Calculated properties

1. monoclinic AlS$_{3}$Tl$_{3}$ (space group P2$_{1}$/c): r2SCAN+rVV10 cell volume (Z = 4) 746.2 Å³
2. tetragonal CNNb$_{2}$ (space group P4/nmm): PET-OMAD-S (machine-learned potential) cell volume (8 atoms) 86.44 Å³, volume per atom 10.81 Å³
3. monoclinic C$_{6}$H$_{8}$Cl$_{2}$N$_{4}$S$_{2}$ (space group P2$_{1}$/c): r2SCAN+rVV10 cell volume 501.2 Å³, number of formula units Z 2
4. tetragonal AlBGa$_{2}$Sb$_{4}$ (space group I$\bar{4}$2m): PET-OMAD-S (machine-learned potential) cell volume 408.4 Å³, number of atoms in the cell 16